Computed values

[r²SCAN] aluminium fluoride (Cmcm, orthorhombic), calculated at 600 K: median MFP of heat-carrying phonons = 3.3 nm, median group velocity of heat-carrying phonons = 3.3 km s⁻¹, median lifetime of heat-carrying phonons = 1.3 ps
[r²SCAN] LaHfSbO6 (P-31c), at 600 K: median MFP of heat-carrying phonons = 13 nm, median group velocity of heat-carrying phonons = 2.6 km s⁻¹, median lifetime of heat-carrying phonons = 4.7 ps
[r²SCAN] copper selenate (Pnma, orthorhombic), calculated at 300 K: median MFP of heat-carrying phonons = 11 nm, median group velocity of heat-carrying phonons = 2.4 km s⁻¹, median lifetime of heat-carrying phonons = 4.6 ps
[r²SCAN] Al1 Ga1 P2 (P-4m2, tetragonal), calculated at 300 K: median MFP of heat-carrying phonons = 330 nm, median group velocity of heat-carrying phonons = 3.5 km s⁻¹, median lifetime of heat-carrying phonons = 91 ps
[r²SCAN] scandium tantalate (P21/c, monoclinic), calculated at 300 K: median MFP of heat-carrying phonons = 18 nm, median group velocity of heat-carrying phonons = 3.3 km s⁻¹, median lifetime of heat-carrying phonons = 5.5 ps
[r²SCAN] Ba2 H10 Mg3 (C2/m, monoclinic), calculated at 600 K: median MFP of heat-carrying phonons = 22 nm, median group velocity of heat-carrying phonons = 2.8 km s⁻¹, median lifetime of heat-carrying phonons = 7.8 ps
[r²SCAN] As4 Be2 Ge1 Si1 (I-4, tetragonal), calculated at 300 K: median MFP of heat-carrying phonons = 410 nm, median group velocity of heat-carrying phonons = 3.0 km s⁻¹, median lifetime of heat-carrying phonons = 110 ps
[r²SCAN] In2 O6 Sn1 Zn1 (R3, rhombohedral), calculated at 600 K: median MFP of heat-carrying phonons = 25 nm, median group velocity of heat-carrying phonons = 2.9 km s⁻¹, median lifetime of heat-carrying phonons = 6.7 ps
[r²SCAN] F1 Na5 O16 Si4 Tm4 (I-4, tetragonal), calculated at 300 K: median MFP of heat-carrying phonons = 21 nm, median group velocity of heat-carrying phonons = 2.9 km s⁻¹, median lifetime of heat-carrying phonons = 5.4 ps
[r²SCAN] Zn2(PO4)(OH) (P-1), at 300 K: median MFP of heat-carrying phonons = 36 nm, median group velocity of heat-carrying phonons = 2.7 km s⁻¹, median lifetime of heat-carrying phonons = 9.7 ps
[r2SCAN+U] Lu1 O4 W1 (P2/c, monoclinic), calculated at 300 K: median MFP of heat-carrying phonons = 34 nm, median group velocity of heat-carrying phonons = 2.6 km s⁻¹, median lifetime of heat-carrying phonons = 12 ps
[r²SCAN] Ge3 Ti5 (P63/mcm, hexagonal), calculated at 300 K: median MFP of heat-carrying phonons = 44 nm, median group velocity of heat-carrying phonons = 3.1 km s⁻¹, median lifetime of heat-carrying phonons = 15 ps